Simulation summary

r²SCAN predicts that Ca2 Ga4 Pt3 Zn1 (space group P-4m2) has an ωp of 5.13 eV, an RMS Fermi velocity of 6.47 ×10⁵ m/s, a ρ0λ product of 12.5 ×10⁻¹⁶ Ω m², a lowest plasma frequency ωp of 3.42 eV, a maximum plasma frequency of 5.80 eV and a figure of merit ρλ along the optimal transport axis of 9.74 ×10⁻¹⁶ Ω m².
r²SCAN predicts that As2 Sc6 Se3 Sn1 (space group C2/m) has an ωp of 3.66 eV, an RMS Fermi velocity of 5.48 ×10⁵ m/s, a ρ0λ product of 21.1 ×10⁻¹⁶ Ω m², a lowest plasma frequency ωp of 3.36 eV, a maximum plasma frequency of 3.81 eV and a figure of merit ρλ along the optimal transport axis of 19.1 ×10⁻¹⁶ Ω m².
r²SCAN gives Ga2 La1 Mg3 (space group C2/m) an ωp of 3.15 eV, an RMS Fermi velocity of 5.14 ×10⁵ m/s, a ρ0λ product of 26.9 ×10⁻¹⁶ Ω m², a lowest plasma frequency ωp of 2.98 eV, a maximum plasma frequency of 3.35 eV and a figure of merit ρλ along the optimal transport axis of 23.5 ×10⁻¹⁶ Ω m².
r²SCAN predicts that Au1 Ba4 In1 (space group C2/c) has an ωp of 1.56 eV, an RMS Fermi velocity of 2.15 ×10⁵ m/s, a lowest plasma frequency ωp of 1.36 eV and a maximum plasma frequency of 1.81 eV.